1. BiS2 (C2/m), S vacancy, site 4i at 0.42 0 0.47: DD-RSH-CAM transition level above valence band (0/-2) 1.25 eV, transition level below conduction band (0/-2) 0.40 eV